Computed values

KAuS2 (P4/mbm) by r²SCAN => cell volume V (8 atoms) 198.5 Å³, volume per atom 24.81 Å³
LaSbS3 (Pna2_1) by r²SCAN => cell volume V (20 atoms) 512.8 Å³
Al2InP3 (P6322) by LDA => cell volume V 208.0 Å³, number of atoms in the cell 12
inverse spinel CoGa2O4 (Imma) by PBE0 => cell volume V 286.4 Å³, number of formula units Z 4
Pb5S3Se2 (C2/m) by PBEsol => cell volume V 535.2 Å³, number of formula units Z 2
Y4SiGeS2 (Cmmm) by PBEsol => cell volume V (16 atoms) 356.3 Å³
YAsS4 (P-1) by r²SCAN+rVV10 => cell volume V 294.1 Å³, number of atoms in the cell 12
CsCu2Br3 (Cmcm) by WC => cell volume V 663.7 Å³, number of formula units Z 4
CaPbF6 (Fm-3m) by r²SCAN+rVV10 => cell volume V (Z = 4) 634.9 Å³
IrCu2 (Immm) by r²SCAN-L => cell volume V 77.63 Å³, number of atoms in the cell 6, volume per atom 12.94 Å³
Pb3S2Se (Immm) by PBEsol => cell volume V 319.3 Å³, number of formula units Z 2, volume per atom 26.61 Å³
Sr2(SO4)F2 (I-42m) by r²SCAN => cell volume V 273.6 Å³, number of formula units Z 2
GeC3Si12 (R3) by PBE => cell volume V (hexagonal axes) 715.9 Å³, number of atoms in the cell 48, volume per atom 14.91 Å³
Sc3Ga2 (I4/mmm) by r²SCAN => cell volume V 198.7 Å³, number of formula units Z 2
SrCaRh2Zn (Imm2) by r²SCAN+rVV10 => cell volume V 209.2 Å³, number of atoms in the cell 10, volume per atom 20.92 Å³
Mg6S4TeSe (R3) by PBE+D3 => cell volume V (hexagonal axes, 36 atoms) 902.6 Å³